Simulation summary

[PBE] LaNi9In2 (P4/mbm) (remark: other calculations of this phase find no net moment): total magnetic moment = 1.60 μB/formula unit
[r2SCAN+rVV10] Br4ClKPd2 (Cc, #9): M_tot per f.u. = 0.00 μB
[r2SCAN] Cd3Cs2F12Sc (R-3m, #166): total spin moment = 0.93 μB per formula unit
[r2SCAN] SSe3Zn4 (R3m, #160): net magnetic moment = 0.00 μB/formula unit
[r2SCAN] In6ReO12 (R-3): magnetic moment = 0.00 μB/formula unit
[HSE06+D3] Au4F48NbP7Sb4 (P1, #1): total spin moment = 0.00 μB/formula unit
[r2SCAN] palladium dioxide (PdO2) (Pnnm, #58): total spin moment per formula unit = 0.00 μB
[PBEsol] scheelite europium orthovanadate: magnetic moment = 6.0 μB/formula unit